PET-OMAD, anharmonic (SCPH), at 300 K (on a structure that the potential relaxed and DFT didn't) gives CsCuBr$_{2}$ (I-4m2, no. 119) (temperature: 300) a volume at 300 K by SCPH in a learned potential of 29.88 Å³ per atom and a vibrational entropy at 300 K by SCPH in a learned potential of 197.6 J/(mol K).

PET-OMAD-S (machine-learned potential) gives TaW$_{2}$ (I4/mmm, no. 139) a lowest optical phonon at the zone centre (negative if imaginary) of 153.8 cm⁻¹, a mean linear thermal expansion coefficient at 300 K of 5.294 10⁻⁶/K, a mean Grüneisen parameter at 300 K of 1.637, a heat capacity at constant pressure at 300 K of 72.12 J/(mol K) and an entropy at 298.15 K of 103.71 J/(mol K).

PBEsol, quasi-harmonic to first order, at constant pressure predicts that NaCdSb (F-43m, no. 216) has a heat capacity at constant pressure at 300 K by PBEsol of 74.7 J/(mol K).

GGA-PBEsol predicts that SnSi3 (P3m1) has a lowest optical phonon at the zone centre (negative if imaginary) of 65.75 cm⁻¹, a mean linear thermal expansion coefficient at 300 K of 2.605 10⁻⁶/K, a thermal expansion coefficient across the c axis at 300 K of 2.358 10⁻⁶/K, a thermal expansion coefficient along the c axis at 300 K of 3.098 10⁻⁶/K, a mean Grüneisen parameter at 300 K of 0.378 and a heat capacity at constant pressure at 300 K of 85.52 J/(mol K).

GGA-PBEsol predicts that zinc-blende cadmium(II) selenide (CdSe) (F-43m, no. 216) has a mean linear thermal expansion coefficient at 300 K of 3.824 10⁻⁶/K, a mean Grüneisen parameter at 300 K of 0.426, a heat capacity at constant pressure at 300 K of 48.18 J/(mol K) and an entropy at 298.15 K of 86.06 J/(mol K). When CdSe (P63mc) is measured, the linear thermal expansion coefficient is 3.8 10⁻⁶/K (300 K). When CdSe (hexagonal, P63mc) is measured, the standard entropy is 83.3 J/(mol K) (298 K). When CdSe (wurtzite, P63mc) is measured, the heat capacity is 49.6 J/(mol K) (298 K).

a learned potential, harmonic, at constant volume, on a structure that the potential relaxed and DFT didn't predicts that SrTlSn (P63mc) has a harmonic heat capacity at 298 K by a learned potential of 73.5 J/(mol K).

GGA-PBEsol predicts that hexagonal osmium diboride (OsB2) has a lowest optical phonon at the zone centre (negative if imaginary) of 131.8 cm⁻¹, a mean linear thermal expansion coefficient at 300 K of 4.125 10⁻⁶/K, a thermal expansion coefficient across the c axis at 300 K of 4.057 10⁻⁶/K, a thermal expansion coefficient along the c axis at 300 K of 4.262 10⁻⁶/K, a mean Grüneisen parameter at 300 K of 1.347 and a heat capacity at constant pressure at 300 K of 48.99 J/(mol K).

PBEsol, quasi-harmonic to first order, at constant pressure, with the electrons' part, if any predicts that Y$_{3}$In$_{5}$ (Cmcm, no. 63) has a heat capacity at constant pressure at 300 K by PBEsol of 201.6 J/(mol K).

PBEsol, harmonic predicts that LiTiMnH$_{6}$ (F-43m, no. 216) has a ratio of the lowest phonon gap's upper edge to its lower (1 if there is no gap) by PBEsol of 1.11, a zero-point energy by PBEsol of 153.9 meV per atom, a vibrational entropy at 298 K by PBEsol of 76.5 J/(mol K) and a harmonic heat capacity at 298 K by PBEsol of 103.5 J/(mol K).

a learned potential, harmonic, on a structure that the potential relaxed and DFT didn't predicts that La$_{6}$B$_{2}$N$_{7}$ (C2/m, no. 12) has a ratio of the lowest phonon gap's upper edge to its lower (1 if there is no gap) by a learned potential of 1.01, a zero-point energy by a learned potential of 63.2 meV per atom and a vibrational entropy at 298 K by a learned potential of 340 J/(mol K).

PET-OMAD-S (machine-learned potential) gives rock-salt calcia (CaO) a mean linear thermal expansion coefficient at 300 K of 12.03 10⁻⁶/K, a mean Grüneisen parameter at 300 K of 1.527, a heat capacity at constant pressure at 300 K of 43.12 J/(mol K) and an entropy at 298.15 K of 41.36 J/(mol K). In experiments on CaO (Fm-3m), the linear thermal expansion coefficient is 13 10⁻⁶/K (ceramic, 298 to 673 K, 96.3% dense), the Grüneisen parameter is 1.19 (lime, 298 K), the heat capacity is 42.18 J/(mol K) (300 K) and the standard entropy is 38.1 J/(mol K) (cubic, 298 K).

PET-OMAD-S (machine-learned potential) predicts that B1 lead sulphide (PbS) (P = 1 GPa) has a mean linear thermal expansion coefficient at 300 K of 19.81 10⁻⁶/K, a mean Grüneisen parameter at 300 K of 2.129, a heat capacity at constant pressure at 300 K of 50.18 J/(mol K) and an entropy at 298.15 K of 90.04 J/(mol K). As measured, PbS (Fm-3m) at ambient pressure has a Grüneisen parameter of 1.98 (polycrystal, 320 K). As measured, PbS (cubic, Fm-3m) at ambient pressure has a standard entropy of 91.3 J/(mol K) (298 K). As measured, PbS (galena, Fm-3m) at ambient pressure has a linear thermal expansion coefficient of 19 10⁻⁶/K (300 K) and a heat capacity of 49.6 J/(mol K) (273 K).